DFT results

| crystal | symmetry | measured | functional | average linear coefficient of thermal expansion (CTE) at 100 K [10⁻⁶/K] | average linear coefficient of thermal expansion (CTE) at 200 K [10⁻⁶/K] | average linear coefficient of thermal expansion (CTE) at 300 K [10⁻⁶/K] | average linear coefficient of thermal expansion (CTE) at 400 K [10⁻⁶/K] | average linear coefficient of thermal expansion (CTE) at 500 K [10⁻⁶/K] | average linear coefficient of thermal expansion (CTE) at 700 K [10⁻⁶/K] |
|---|---|---|---|---|---|---|---|---|---|
| Hf3Ni2Si3 | Cmcm | - | r²SCAN | 4.6 | 7.1 | 8.0 | 8.4 | 8.6 | 8.8 |
| O6Ta2Zn | Pbcn | - | r²SCAN | 3.1 | 5.0 | 6.1 | 6.7 | 7.0 | 7.4 |
| zincblende BP | - | linear thermal expansion coefficient = 2.9 10⁻⁶/K (293 K) | r²SCAN | 0.3 | 1.7 | 3.1 | 4.2 | 4.8 | 5.5 |